Simulation summary

Pt5InSi [P4/mmm]
functional: DFT (r2SCAN)
hyperbolic bandwidth: 0.00 eV
absorptive part ε2 of the interband dielectric function averaged from 800 to 2500 nm: 37

Y2ScIn3 [P4/mmm]
functional: DFT (r2SCAN)
hyperbolic bandwidth: 0.00 eV
absorptive part ε2 of the interband dielectric function averaged from 800 to 2500 nm: 35

Zr6Al2P [P-62m]
functional: DFT (r2SCAN)
hyperbolic bandwidth: 0.00 eV
absorptive part ε2 of the interband dielectric function averaged from 800 to 2500 nm: 34

SrMg5Cu2 [Immm]
functional: DFT (r2SCAN)
hyperbolic bandwidth: 0.00 eV
absorptive part ε2 of the interband dielectric function averaged from 800 to 2500 nm: 35

SrIrAl [P4/nmm]
functional: DFT (r2SCAN)
hyperbolic bandwidth: 0.00 eV
absorptive part ε2 of the interband dielectric function averaged from 800 to 2500 nm: 32

SrCa2LaCo [P4/mmm]
functional: DFT (r2SCAN)
hyperbolic bandwidth: 0.00 eV
absorptive part ε2 of the interband dielectric function averaged from 800 to 2500 nm: 25

Ca2Pd5Al2Sn [P4/mbm]
functional: DFT (r2SCAN)
hyperbolic bandwidth: 0.00 eV
absorptive part ε2 of the interband dielectric function averaged from 800 to 2500 nm: 39